1. Pnma Ir2Si(010) on Pca21 ZrO2(110): r2SCAN+rVV10 minimum atom–atom distance between film and substrate 1.68 Å, dipole-induced potential shift at the interface 1.95 eV
2. P63/mmc Be(0001) on R32 Ga7Te10(01-12): r2SCAN+rVV10 minimum atom–atom distance between film and substrate 2.35 Å, dipole-induced potential shift at the interface 0.419 eV
3. cubic PbTiO₃(100) on a Si(100) substrate: r2SCAN+rVV10 minimum atom–atom distance between film and substrate 1.75 Å, dipole-induced potential shift at the interface -1.26 eV
4. Pa-3 PdSb2(100) on Fm-3m BaS(100): r2SCAN+rVV10 minimum atom–atom distance between film and substrate 2.95 Å, dipole-induced potential shift at the interface 2.08 eV
5. Nb(110) on a RbHgF₃(110) substrate: r2SCAN+rVV10 minimum atom–atom distance between film and substrate 2.19 Å, dipole-induced potential shift at the interface -0.01 eV
6. P63/mmc Mg(10-11) on P212121 BaGeO3(001): r2SCAN+rVV10 minimum atom–atom distance between film and substrate 2.02 Å, dipole-induced potential shift at the interface 1.92 eV
7. AlInP₂(001) [zincblende (100)] on a GaAs(100) substrate, coincidence cell 2: r2SCAN+rVV10 d_min across the interface 2.39 Å
8. BaMoO₃(111) on a trigonal GeO₂(10-10) substrate: r2SCAN+rVV10 minimum atom–atom distance between film and substrate 1.96 Å, dipole-induced potential shift at the interface -1.36 eV